DFT results

When tetragonal BiGaPt2Ti2 (space group I-42d) is calculated with r2SCAN shifted to the HSE06 gap, the refractive index for 589 nm light polarised normal to the c axis is 6.55 and the index of refraction along c at a wavelength of 589 nm is 6.95.
When Rb3CuMg2Br9 (space group C2/m) is calculated with r2SCAN+rVV10 shifted to the HSE06 gap, the nb(589 nm) is 1.67, the n (λ = 589 nm, E at 21° to a) is 2.20 and the n (λ = 589 nm, E at 24° to c) is 2.46.
When orthorhombic Hf2LiN3 (space group Cmcm) is calculated with r2SCAN shifted to the HSE06 gap, the refractive index for 589 nm light polarised parallel to the a-axis is 2.62, the nb(589 nm) is 2.47 and the index of refraction along c at a wavelength of 589 nm is 2.81.
When K3AgO2 (space group Pnnm) is calculated with r2SCAN shifted to the HSE06 gap, the refractive index for 589 nm light polarised parallel to the a-axis is 1.89, the nb(589 nm) is 1.90 and the index of refraction along c at a wavelength of 589 nm is 1.83.
We ran r2SCAN+rVV10 shifted to the HSE06 gap on K3Tb3ThSe8 (space group R-3m) and found that its refractive index for 589 nm light polarised normal to the c axis is 2.52 and its index of refraction along c at a wavelength of 589 nm is 2.29.
When monoclinic PbCa3Na2O6 (space group C2/m) is calculated with r2SCAN shifted to the HSE06 gap, the nb(589 nm) is 2.00, the n(589 nm) for E ⊥ bc is 2.01 and the index of refraction along c at a wavelength of 589 nm is 2.05.
We ran r2SCAN+rVV10 shifted to the HSE06 gap on triclinic CuC3N7H4 (space group P-1) and found that its n (λ = 589 nm, E at 35° to c) is 1.84, its n (λ = 589 nm, E at 45° to a) is 2.00 and its n (λ = 589 nm, E at 11° to b) is 2.48.
We ran r2SCAN+U shifted to the HSE06 gap on monoclinic Ce2I3Cl2 (space group C2/m) and found that its nb(589 nm) is 1.69, its n (λ = 589 nm, E nearly ⊥ bc) is 1.89 and its n (λ = 589 nm, E at 4° to c) is 2.13.
When orthorhombic Sn2Ca3S7 (space group Pbam) is calculated with r2SCAN shifted to the HSE06 gap, the refractive index for 589 nm light polarised parallel to the a-axis is 2.89, the nb(589 nm) is 2.79 and the index of refraction along c at a wavelength of 589 nm is 2.65.
When K2RuO4 (space group Pnma) is calculated with r2SCAN shifted to the HSE06 gap, the refractive index for 589 nm light polarised parallel to the a-axis is 1.98, the nb(589 nm) is 1.96 and the index of refraction along c at a wavelength of 589 nm is 1.91.
We ran r2SCAN+rVV10 shifted to the HSE06 gap on tetragonal ordered KIn0.5Al0.5Se2 (space group I-4) and found that its refractive index for 589 nm light polarised normal to the c axis is 2.38 and its index of refraction along c at a wavelength of 589 nm is 2.23.
When rhombohedral PaAc2KSe6 (space group R3) is calculated with r2SCAN+rVV10 shifted to the HSE06 gap, the refractive index for 589 nm light polarised normal to the c axis is 2.46 and the index of refraction along c at a wavelength of 589 nm is 2.45.
We ran r2SCAN+U shifted to the HSE06 gap on Mn4(PO4)3 (space group Cc) and found that its n (λ = 589 nm, E at 11° to a) is 1.65, its n (λ = 589 nm, E at 14° to c) is 1.96 and its nb(589 nm) is 2.68.
When Co3OF5 (space group P-1) is calculated with r2SCAN+U shifted to the HSE06 gap, the n (λ = 589 nm, E at 44° to a) is 1.63, the n (λ = 589 nm, E at 40° to c) is 1.77 and the n (λ = 589 nm, E at 46° to a) is 2.38.
We ran r2SCAN+rVV10 shifted to the HSE06 gap on C13H11N3O3 (space group Pc) and found that its n (λ = 589 nm, E at 30° to c) is 1.83, its nb(589 nm) is 2.88 and its n (λ = 589 nm, E at 30° to a) is 4.45.
When monoclinic LaSe2F (space group C2/m) is calculated with r2SCAN shifted to the HSE06 gap, the nb(589 nm) is 2.55, the n(589 nm) for E ⊥ bc is 2.76 and the index of refraction along c at a wavelength of 589 nm is 3.30.